Formula & Symmetry & Functional & Result \\
\hline
monoclinic NaTlUSe3 & #11 & r2SCAN+rVV10 & computed fundamental gap including spin–orbit effects 0.00 eV \\
tetragonal TlAg2GaSe4 & #82 & r2SCAN+rVV10 & net magnetization 0.00 Bohr magnetons per atom \\
trigonal AcZnPuO6 & #149 & DFT-r2SCAN & Pu–O nearest-neighbor distance 2.00 Å; Zn–O nearest-neighbor distance 2.11 Å; Ac–O nearest-neighbor distance 2.52 Å \\
Ti4AlGaC2 & P-6m2 & LAK & electronic density of states near the Fermi level (within about 0.2 eV) 0.329 states/eV per atom \\